{"compound": "orthorhombic dicobalt nitride (Co2N)", "space_group": "No. 58", "system": "under +3.6% shear between [001] and [100]", "method": "MS-PBEl", "density of states within about 0.2 eV of the Fermi level [states/eV per atom]": 0.749, "energy relative to the unstrained cell [meV/atom]": 4.037, "shear stress [GPa]": 3.927}
{"compound": "Na2AgAuSe2", "space_group": "P-6m2", "method": "PBEsol", "density of states within about 0.2 eV of the Fermi level [states/eV per atom]": 0.039, "elastic constant C11 [GPa]": 92.09, "elastic constant C12 [GPa]": 92.88, "elastic constant C13 [GPa]": 16.44, "elastic constant C33 [GPa]": 28.08, "elastic constant C44 [GPa]": 9.22}
{"compound": "ZrWSi", "system": "film, in (001) orientation,, roughly 8 angstroms thick, using the ordered phase's crystallographic axes", "method": "PBEsol", "density of states within about 0.2 eV of the Fermi level [states/eV per atom]": 0.687}
{"compound": "LaPt4Ag", "space_group": "F-43m", "method": "PBEsol+SOC", "density of states within about 0.2 eV of the Fermi level [states/eV per atom]": 0.744}
{"compound": "HfFe4Pd", "space_group": "F-43m", "method": "r²SCAN+SOC", "density of states within about 0.2 eV of the Fermi level [states/eV per atom]": 0.726, "largest spin moment on one atom [μB]": 2.575, "largest orbital moment on one atom, in size [μB]": 0.048}
{"compound": "tetragonal Ca2PtNi3P4", "space_group": "No. 115", "method": "PBEsol", "density of states within about 0.2 eV of the Fermi level [states/eV per atom]": 0.525}
{"compound": "Sc2ZrIn", "space_group": "P4/mmm", "system": "+1% biaxial strain in the (001) plane", "method": "mBEEF", "density of states within about 0.2 eV of the Fermi level [states/eV per atom]": 0.867, "mean Fermi velocity [10⁵ m/s]": 3.228, "energy relative to the unstrained cell [meV/atom]": 0.826, "mean in-plane stress, positive in tension [GPa]": 0.730}
{"compound": "tetragonal KGdRu2O6", "space_group": "No. 123", "method": "PBEsol", "density of states within about 0.2 eV of the Fermi level [states/eV per atom]": 0.660, "spin polarisation near the Fermi level [%]": 7.30}